DFT results

Cr2FePd9 (No. 123) was studied in DFT (r2SCAN), where its E above hull equals 6 meV atom⁻¹, its cohesive energy (E_coh) equals 4.20 eV atom⁻¹, its DOS at EF equals 1.01 per eV per atom, its bare Sommerfeld coefficient equals 28.7 mJ/(mol K²) and its theoretical density equals 10.56 g/cm³.